formula; symmetry; theory; result
Cu2ZrO3; P21/c; DFT-r2SCAN; "unit-cell volume 628.8 Å³; number of formula units Z 8"
RuBe12; I4/mmm; DFT-PBE; "unit-cell volume 214.0 Å³; number of atoms in the cell 26"
Mn2B3; P63/mmc; HISS; "unit-cell volume 75.64 Å³; number of atoms in the cell 10"
Mg3SSe2; Immm; SOGGA11; "unit-cell volume 233.1 Å³; number of atoms in the cell 12"
europium; P63/mmc; PBEsol+U; unit-cell volume (2 atoms) 87.79 Å³
AlRh(BO3)2; R-3; r2SCAN+rVV10; unit-cell volume (hexagonal axes, Z = 3) 252.0 Å³
Co2Pd8Si; P4/mmm; DFT-r2SCAN; unit-cell volume (11 atoms) 160.5 Å³
Au3InSbBi; P21/m; MACE-MPA-0 (machine-learned potential); "unit-cell volume (12 atoms) 287.6 Å³; volume per atom 23.96 Å³"
BeHg2; Amm2; PET-MAD-S 1.6 (machine-learned potential); "unit-cell volume 253.2 Å³; number of formula units Z 4"
zinc monosulfide; P63/mmc; DFT-r2SCAN; "unit-cell volume (Z = 2) 79.27 Å³; volume per atom 19.82 Å³"
BeZn3S4; P-43m; DFT-PBEsol; "unit-cell volume 143.0 Å³; number of formula units Z 1; volume per atom 17.87 Å³"
Ga4Sb3As; P-43m; DFT-PBEsol; "unit-cell volume 217.1 Å³; number of formula units Z 1"
MnPd2Ga; Fm-3m; DFT-HSE06; unit-cell volume (16 atoms) 239.0 Å³
Y16Zn7SnS32; P-43m; r2SCANh; "unit-cell volume 1344 Å³; number of atoms in the cell 56; volume per atom 24.00 Å³"
Cs3AgCl4; Pm-3m; MACE-MPA-0 (machine-learned potential); "unit-cell volume 311.9 Å³; number of formula units Z 1"
LiAgO2; Pnma; DFT-r2SCAN; "unit-cell volume (16 atoms) 179.5 Å³; volume per atom 11.22 Å³"